{"compound": "Sn₃PbF₄Br₄", "space_group": "Cm, no. 8", "method": "HSE", "remark": "doubtful: it includes the strain energy of another functional's geometry", "ΔE_mix vs. P21/m SnFBr and P21/m PbFBr [meV atom⁻¹]": 1.510}